Computed values

Task: estimate the r²SCAN result for Au2 Ba5 O1 Rh1 (Cmc2₁, #36).
Answer: convex hull distance ΔE_hull 36 meV atom⁻¹, cohesive energy per atom 3.82 eV per atom, DOS at the Fermi level 0.55 per eV per atom, Sommerfeld parameter γ from the bare DOS at EF 11.70 mJ/(mol K²), volumetric mass density 6.49 g/cc and ΔEf with SOC -0.996 eV per atom

Task: estimate the r²SCAN result for N1 Ti3 Zn2 (P4₁32, #213).
Answer: convex hull distance ΔE_hull 48 meV atom⁻¹, cohesive energy per atom 4.47 eV per atom, DOS at the Fermi level 0.74 per eV per atom, Sommerfeld parameter γ from the bare DOS at EF 10.50 mJ/(mol K²) and volumetric mass density 6.02 g/cc

Task: estimate the r²SCAN result for Al1 Ca1 Sr2 (P4/mmm, #123).
Answer: convex hull distance ΔE_hull 80 meV atom⁻¹, cohesive energy per atom 2.38 eV per atom, DOS at the Fermi level 0.78 per eV per atom, Sommerfeld parameter γ from the bare DOS at EF 7.32 mJ/(mol K²) and volumetric mass density 2.52 g/cc

Q: What does r²SCAN give for B7 Fe1 Hf3 (Cmcm, #63)?
A: The convex hull distance ΔE_hull is 83 meV atom⁻¹, the cohesive energy per atom is 6.94 eV per atom, the DOS at the Fermi level is 0.27 per eV per atom, the Sommerfeld parameter γ from the bare DOS at EF is 7.0 mJ/(mol K²), the volumetric mass density is 10.43 g/cc and the ΔEf with SOC is -0.840 eV per atom.

Task: estimate the r²SCAN result for Al4 Ir2 Rh1 Ti1 (R3̄m, #166).
Answer: convex hull distance ΔE_hull 94 meV atom⁻¹, cohesive energy per atom 5.75 eV per atom, DOS at the Fermi level 0.41 per eV per atom, Sommerfeld parameter γ from the bare DOS at EF 7.76 mJ/(mol K²), volumetric mass density 9.58 g/cc and ΔEf with SOC -0.901 eV per atom

Q: What does r²SCAN give for L21 MgNi₂Sb?
A: The convex hull distance ΔE_hull is 127 meV atom⁻¹, the cohesive energy per atom is 3.59 eV per atom, the DOS at the Fermi level is 0.39 per eV per atom, the Sommerfeld parameter γ from the bare DOS at EF is 3.68 mJ/(mol K²), the volumetric mass density is 7.67 g/cc and the ΔEf with SOC is -0.198 eV per atom.

Task: estimate the r2SCAN+U result for Ag1 Cu4 F8 (C2/m, #12).
Answer: convex hull distance ΔE_hull 146 meV atom⁻¹, DOS at the Fermi level 0.90 per eV per atom, Sommerfeld parameter γ from the bare DOS at EF 27.6 mJ/(mol K²) and volumetric mass density 4.50 g/cc

Task: estimate the r2SCAN+rVV10 result for La6 Sb2 Zn1 (P6̄2m, #189).
Answer: convex hull distance ΔE_hull 25 meV atom⁻¹, cohesive energy per atom 4.41 eV per atom, DOS at the Fermi level 0.59 per eV per atom, Sommerfeld parameter γ from the bare DOS at EF 12.51 mJ/(mol K²), volumetric mass density 6.48 g/cc and ΔEf with SOC -0.782 eV per atom